Crystal, Space group, Method, Remark, Bulk modulus [GPa], expt.
Ce2Rb2S5, "Cmce, No. 64", r2SCAN+rVV10, -, 46, -
strontianite (SrCO3), Pnma, r2SCAN, -, 65, "bulk modulus = 59 GPa (strontianite (aragonite type), single crystal, 298 K, adiabatic, from single-crystal stiffnesses, Brillouin spectroscopy)"
CrMoN, "P4/nmm, No. 129", PBEsol, -, 324, -
CuNa3Se2, "R-3c, No. 167", r2SCAN, -, 26, -
SnGa2MgAs4, "I-42m, No. 121", r2SCAN+rVV10, -, 64, -
purple plague (Al2Au), "Fm-3m, No. 225", PET-OMAD-S (machine-learned potential), -, 102, -
Y2Cs3I9, "P-3m1, No. 164", r2SCAN, -, 12, -
CdNaRbS2, "I-4m2, No. 119", PET-OMat-S (machine-learned potential), -, 21, -
Zn2CaP2, "P-3m1, No. 164", r2SCAN, -, 74, -
Ag3Ge5P6, "I-43m, No. 217", r2SCAN, -, 73, -
MgAuCaSi2, "I-4m2, No. 119", PBEsol, -, 80, -
SnLa8Sb5, "I-4, No. 82", r2SCAN+rVV10, -, 58, -
Bi3SbTe4I4, "P3m1, No. 156", LDA, -, 26, -
GaSbO4, "P2/c, No. 13", MACE-MPA-0 (machine-learned potential), -, 181, -
Zn3Cu2Nb, "P4/mmm, No. 123", r2SCAN, -, 144, -
Zn2AuPd6, "Fmmm, No. 69", r2SCAN, -, 168, -
YSb2O4Cl, "P4/mmm, No. 123", PBEsol, -, 86, -
Zn2Hg2S3Te, "P3m1, No. 156", PBEsol, -, 58, -
AlCu2RuSc4, "R-3m, No. 166", r2SCAN, -, 102, -
Al16Ni7Ti6, "Fm-3m, No. 225", r2SCAN, -, 144, -
Au4CuMg2Ca, "R-3m, No. 166", r2SCAN, -, 67, -
Hf3Zr2NbN6, C2/m, r2SCAN, -, 277, -
Pt2Pd3Co4, "C2/m, No. 12", PET-OMat-S (machine-learned potential), -, 153, -
HgSn2Pb2S5, "Cm, No. 8", PET-OMAD-S (machine-learned potential), -, 38, -
Al3Cu2PdZr2Hf, "Amm2, No. 38", r2SCAN, -, 140, -
NiAs-type NiTe, P63/mmc, r2SCAN, -, 54, bulk modulus = 103 GPa
Sr2Zn2Al, Immm, HSE06, -, 29, -
double perovskite NiMoBa2O6, "Fm-3m, No. 225", PBEsol, not the ground state, 148, -
AlAu6Y2, "P-3m1, No. 164", r2SCAN, -, 113, -
Sr2MnZrS5, Cmc21, r2SCAN, -, 44, -
Sn2PdBa2, "C2/m, No. 12", r2SCAN, -, 37, -
LaLuO2, R-3m, r2SCAN, -, 130, -